Simulation summary

TlBi2InO6 (space group R3) / r²SCAN / n(O 2p) per atom summed over filled states: 4.9 / occupied O 2p band centre relative to the VBM: -2.27 eV
strontium iron silicide (SrFe₃Si₂) (space group P6₃/mmc) / r²SCAN / mean atomic volume: 16.8 Å³ per atom